Calculations on zirconium mononitride (ZrN) (P6$_{3}$/mmc, hexagonal) with r²SCAN yield a DOS at E$_{F}$ of 0.25 per eV per atom.

With r²SCAN, we obtain for Cu$_{4}$Ag$_{3}$ (I4/mmm, tetragonal) an average interband dielectric loss factor ε″ over the 800–2500 nm band of 7.8.

Calculations on Ba$_{2}$ZnH$_{6}$ (P$\bar{3}$m1, trigonal) with optB88-vdW yield a theoretical minimum direct band gap of 1.830 eV.

Calculations on Nd on Ba's site in BaMg5As4 (P-3m1) with HSE (remark: 4f levels left out) yield a (1+/0) charge transition level above the VBM of 1.37 eV and a (1+/0) charge transition level below the CBM of 0.02 eV.

Calculations on Ba$_{2}$PdAu$_{3}$Ge$_{4}$ (P$\bar{4}$m2, tetragonal) with r²SCAN yield a density of states at the Fermi energy including spin-orbit interaction of 0.50 per eV per atom.

Calculations on orthorhombic Ca2Si (Pnma) with HSE06 with spin–orbit coupling yield an intrinsic a-axis thermopower at 600 K of 390 uV/K, an intrinsic a-axis thermopower at 900 K of 226 uV/K, a Seebeck tensor component S$_{bb}$ at 600 K without doping of -636 uV/K, a Seebeck tensor component S$_{bb}$ at 900 K without doping of -465 uV/K, a Seebeck coefficient along c at zero doping and T = 600 K of -335 uV/K and a Seebeck coefficient along c at zero doping and T = 900 K of -302 uV/K.

With r²SCAN+rVV10 shifted to the HSE06 gap, we obtain for CuNBr (P2$_{1}$/c, monoclinic) a long-wavelength limit of the optical refractive index n$_{∞}$ of 1.91, an ε$_{∞}$ of 3.66, a refractive index at 589 nm of 1.97, a Δn(λ → ∞) of 0.032, a 589 nm birefringence of 0.037 and an Abbe's number of 22.

With r²SCAN, we obtain for rutile stannic oxide ((100)-plane biaxial strain: -0.75%) a length of lattice vector c of 3.184 angstrom, a ρ of 6.907 g/cm³, a mean nearest-neighbour (NN) spacing of 2.062 angstrom, a minimum distance from O to its nearest neighbors of 2.062 angstrom, a maximum distance from O to its first-shell neighbors of 2.063 angstrom and an out-of-plane strain ε$_{⊥}$ for the (100) orientation of 0.957 %. Experiment gives unstrained SnO2 (cassiterite, P42/mnm) a density of 6.9 g/cm³ (average for mineral). Experiment gives unstrained SnO2 (rutile, P42/mnm) a = 4.74, c = 3.19 Å.

With HSE, we obtain for Be2Zn3Se4Te (R3m) (-3% biaxial strain in the (11-20) plane, other dimensions held) a lowest Γ-point phonon frequency excluding acoustic modes (imaginary reported as negative) of 38.77 1/cm.

Calculations on SrPb$_{3}$S$_{4}$ (Pm$\bar{3}$m, cubic) with r²SCAN+rVV10 yield an atomic volume of 26 A^3/atom.

With r²SCAN, we obtain for MgSi (Cmcm, orthorhombic) a mean Bader atomic volume of magnesium of 6.8 Å³ and a mean Bader atomic volume of silicon of 30.5 Å³.

Calculations on p-type carriers in BaPtGe (P2$_{1}$3, cubic) with HSE06 with spin–orbit coupling yield a thermopower at 600 K for a doping level of 1e+18 cm⁻³ of 12 uV/K, a thermopower at 600 K for a doping level of 1e+19 cm⁻³ of 12 uV/K, a thermopower at 600 K for a doping level of 1e+20 cm⁻³ of 12 uV/K and a thermopower at 600 K for a doping level of 1e+21 cm⁻³ of 12 uV/K.

With HSE, we obtain for substitutional In on the Mg site in half-Heusler MgNiSb (sublattice concentration 1/8) a density of states N(E) averaged over approximately E$_{F}$ ± 0.4 eV of 0.343 states/eV per atom.

With r²SCAN, we obtain for Gd5O4(SeO3)2Br3 (C2/m) a bulk modulus K of 57 GPa.

With PBEsol+DMFT, we obtain for substitutional Ta on the Zr site in Zr$_{2}$Co$_{3}$Si$_{4}$ (P2$_{1}$/c, monoclinic) (sublattice concentration 1/8) a largest persistent d-electron local moment in the paramagnet of 0.104 μB and a largest unscreened (instantaneous) d-shell local moment of 1.356 μB.

With r²SCAN+rVV10, we obtain for Li5InS4 (P21/m) an atomic volume of 18 A^3/atom.

With HSE, we obtain for MgCd2Zn2O5 (R3m) (-2% biaxial strain in the (10-10) plane) a lowest Γ-point phonon frequency excluding acoustic modes (imaginary reported as negative) of 32.00 1/cm.

With r²SCAN, we obtain for Sr$_{2}$Mg$_{3}$Ga$_{2}$ (C2/m, monoclinic) a bulk modulus K of 34 GPa.

Calculations on AuZn2Ga (P21/m) with r²SCAN yield a V$_{zz}$ at the Zn nucleus of 5.19 ×10²¹ V/m², an EFG asymmetry parameter η at the Zn site of 0.24, a Zn NQCC (absolute value) of 15.3 MHz, a max. NQR freq. (Zn) of 4.54 MHz, a V$_{zz}$ at the Ga nucleus of 6.66 ×10²¹ V/m² and an EFG asymmetry parameter η at the Ga site of 0.78.

With PET-OMAD-S (machine-learned potential), we obtain for Sr$_{2}$RuGa (R3m, rhombohedral) (remark: without LO-TO splitting) an ω$_{max}$(Γ) of 253 1/cm.

Calculations on Ba2Ag2NpS5 (C2/m) with r²SCAN+rVV10 yield a per-atom electron population of the occupied Ag(4d) states of 9.8, a silver 4d band centre (filled states only, valence band top at zero) of -3.63 eV, a per-atom electron population of the occupied Ba(5p) states of 6.0, a barium 5p band centre (filled states only, valence band top at zero) of -12.54 eV, a per-atom electron population of the occupied Np(6d) states of 2.3 and a per-atom electron population of the occupied Np(5f) states of 4.0.

With HSE06 with spin–orbit coupling, we obtain for the interface of GaSb with In$_{0.625}$Al$_{0.375}$As$_{0.5625}$Sb$_{0.4375}$ (substrate: GaSb(110)) a conduction band offset of the second layer with respect to the first layer of -0.253 eV, a valence band offset of the first layer with respect to the second layer of 0.435 eV, a theoretical energy gap of the first layer of 0.593 eV and a theoretical energy gap of the second layer of 0.775 eV.

With a dielectric-dependent hybrid with spin–orbit coupling, we obtain for the interface of K$_{0.5}$Ag$_{0.5}$NbO$_{3}$ with Ba$_{0.5}$Sr$_{0.5}$Sn$_{0.25}$Ti$_{0.75}$O$_{3}$ (substrate: Ba$_{0.5}$Sr$_{0.5}$Sn$_{0.25}$Ti$_{0.75}$O$_{3}$(001)) (remark: this method failed a lab check: barrier for electrons) a conduction band offset of the second layer with respect to the first layer of 0.563 eV.

Calculations on W$_{5}$Si$_{3}$ on a BAs(001) substrate with r²SCAN yield a specific interfacial energy of 1.51 J/m².

With the study of a defect (r²SCAN, against HSE06's band edges, with one trapped carrier's self-interaction removed), we obtain for substitutional P on the S site in DyAgS$_{2}$ (R$\bar{3}$m, rhombohedral) an E$_{f}$(defect) at E$_{F}$ = (E$_{V}$ + E$_{C}$)/2 for the most favorable chemical potentials of 3.00 eV.

With PET-OMAD-S+D3(BJ) (machine-learned potential), we obtain for indium monosulfide (InS) (R$\bar{3}$m, rhombohedral) a lowest Γ-point phonon frequency excluding acoustic modes (imaginary reported as negative) of 46.45 1/cm.

With r²SCAN, we obtain for SrPdAu (Imma) a theoretical E$_{g}$ (with SOC) of 0.00 eV.

Calculations on Sc$_{3}$Hf$_{2}$TaRu$_{6}$ (Cmmm, orthorhombic) with SevenNet-l3i5 (machine-learned potential) yield a ΔE$_{f}$ of -0.7 eV per atom.

With r²SCAN+rVV10+SOC, we obtain for TiMo (Amm2, orthorhombic) an atomic volume of 16 A^3/atom.

With r²SCAN, we obtain for TlScMo$_{2}$O$_{8}$ (P$\bar{3}$m1, trigonal) a conduction-band effective mass of 1.50 m_e.

With r²SCAN+rVV10 with HSE06 band edges, we obtain for the H interstitial in MgHg$_{2}$Se$_{3}$ (Imm2, orthorhombic) (growth conditions most conducive to defect formation) a formation energy (E$_{F}$ = E$_{g}$/2) of 0.95 eV.

With r²SCAN, we obtain for MgCdS$_{2}$ (P$\bar{4}$m2, tetragonal) an atomic volume of 24 A^3/atom.